Calculated properties

Task: estimate the OFR2 result for HfNb2Ir9 (P-3m1, #164).
Answer: unit cell volume 178.0 Å³ and number of formula units Z 1

Q: What does HSE give for K2NaBi (P63/mmc, #194)?
A: The unit cell volume (Z = 2) is 318.8 Å³.

Q: What does r²SCAN+rVV10 give for Rb7K2Pt2C4I5 (P21/m)?
A: The unit cell volume (40 atoms) is 1480 Å³.

Task: estimate the r²SCAN+U result for Zn2CoF6 (P42/mnm, #136).
Answer: unit cell volume (Z = 2) 208.6 Å³ and volume per atom 11.59 Å³

Task: estimate the r²SCAN+rVV10 result for Ca4NBiTe (Cmcm).
Answer: unit cell volume 733.0 Å³, number of atoms in the cell 28 and volume per atom 26.18 Å³

Q: What does r²SCAN give for Pd (palladium)?
A: The unit cell volume is 59.93 Å³ and the number of atoms in the cell is 4.

Q: What does r²SCAN give for Ge3N4 (trigermanium tetranitride) (P-43m, #215)?
A: The unit cell volume (7 atoms) is 81.62 Å³ and the volume per atom is 11.66 Å³.

Task: estimate the GFN1-xTB (tight binding) result for Al4P2AsSb (Amm2, #38).
Answer: unit cell volume 355.4 Å³ and number of formula units Z 2